DFT results

formula	space group	case	method	remark	result
cadmium carbodiimide (CdCN2)	R-3m	free holes	r²SCAN with spin–orbit coupling	-	S at carrier concentration 1e+18 cm⁻³ and T = 300 K 714 μV K⁻¹; S at carrier concentration 1e+19 cm⁻³ and T = 300 K 516 μV K⁻¹; S at carrier concentration 1e+20 cm⁻³ and T = 300 K 319 μV K⁻¹; S at carrier concentration 1e+21 cm⁻³ and T = 300 K 131 μV K⁻¹
Na2VBr2Cl2	Cmmm	-	HSE06	-	calculated energy gap 4.33 eV
Tm2FeC4	Ibam	(010) face	r²SCAN	4f levels left out	VBM depth below vacuum 2.49 eV
amorphous Ga0.6Sr0.4O1.3 on 4H-SiC	-	-	r²SCAN with hybrid band edges	a learned potential made the glass	valence band offset (barrier for holes) 2.395 eV
Bi3O4F	P2/c	-	r²SCAN	-	DOS effective mass md* of the conduction band 0.50 m_e; effective density of states at the conduction band edge at 300 K 8.9e+18 cm⁻³; spacing of the two lowest CBs 0.31 eV; mh* 2.4 m_e; hole density-of-states effective mass 2.8 m_e; Nv at 300 K 1.2e+20 cm⁻³
K3Os2P3	P21/m	-	r²SCAN	-	density of states at the Fermi level 0.62 per eV per atom
bixbyite diindium trioxide	-	complex of a Sn-for-In substitution and a Ge-for-In substitution	r²SCAN	-	binding energy of the complex (energy cost of separating the pair) for (Ge(In)–Sn(In))^{+2} formed from Ge(In)^{+1} + Sn(In)^{+1} -0.42 eV
SrPuBr6	R-3	-	r²SCAN+rVV10	-	Nv at 300 K 9.9e+19 cm⁻³; VB1–VB2 splitting in the spin channel of the VBM 0.09 eV; magnitude of the VBM offset between spin channels 0.37 eV
ZnTe	F-43m	-	PBEsol+U	-	birefringence Δn (ne − no) 0.000
thallous formate (TlHCO2)	Pnna	Cu at an interstitial site, in the growth that favours it most	r²SCAN with HSE06 band edges	further charges may be stable	defect formation energy ΔHD,q (q = 0, EF = EV) 2.64 eV; defect formation energy ΔHD,q (q = -1, EF = EV) 5.64 eV
RbLiNp2Se4	Cmcm	-	r²SCAN+rVV10 shifted to the HSE06 gap	-	refractive index along the a axis at 589 nm 2.28; refractive index for 589 nm light polarised parallel to the b-axis 2.67; refractive index along the c axis at 589 nm 2.58
Cd3Pt4Al	I4/mmm	-	r²SCAN	-	D(E) averaged from about 0.2 eV below to about 0.2 eV above EF 0.234 states/eV per atom
Tb3ONSe2	C2/m	vanadium-for-Tb substitution, site 4i at 0.39 0 0.06	r²SCAN with HSE06 band edges	further charges may be stable	luminescence band width at 300 K for capture of an electron by the defect with charge +2 0.61 eV
Pt4Ni	I4/m	(110) face, 12.9 Å film	PBEsol+DMFT	-	largest local d moment surviving at long times in the paramagnet 0.463 μ_B; maximum short-time (τ = 0) d-shell moment 1.064 μ_B; ratio of the quasiparticle effective mass to the band mass 1.376
YBi2O4Cl	P4/mmm	at 300 K	r²SCAN	-	lattice contribution to the thermal conductivity 7.5 W/m·K; isotopically pure lattice thermal conductivity 7.5 W/m·K; lattice thermal conductivity at a grain size of 100 nm 5.5 W/m·K; phonon thermal diffusivity 3.5 mm²/s; constant-volume volumetric heat capacity ρc_v 2.11 MJ/(m³ K); heat-capacity-weighted anharmonic phonon linewidth as a percentage of frequency 2.7
rutile tin(IV) oxide	-	complex of a Ga-for-Sn substitution and a Ga-for-Sn substitution	r²SCAN	-	charge-state transition level (0/-1) referenced to the VBM 0.01 eV; charge-state transition level (-1/-2) referenced to the VBM 0.63 eV